{"compound": "Ti2CN", "space_group": "Cm", "method": "PET-OMat-S (machine-learned potential)", "unit cell volume [Å³]": 237.8, "number of formula units Z": 6}